formula; symmetry; functional; result
AlBO3; C2/c; DFT-r2SCAN; "unit-cell volume 320.8 Å³; number of formula units Z 8; volume per atom 8.020 Å³"
A15 V3Ga; Pm-3n; DFT-r2SCAN; "volume of the conventional unit cell 107.4 Å³; number of formula units Z 2"